formula	symmetry	case	theory	cleaving energy [J/m^2]
NbSn2S4Se2	C2/m	sheet, 3 layers	rVV10	0.36
Mo2W2NbS10	Cm	2D sheet, 2 ML	rVV10	0.51
N2S3Cl2 (thiodithiazyl dichloride)	P21	2D sheet, 2 ML	rVV10	0.35
MgMoO4 (magnesium molybdate)	C2/c	2D sheet, 1 layer thick	PET-MAD-S 1.6+D3(BJ) (machine-learned potential)	0.42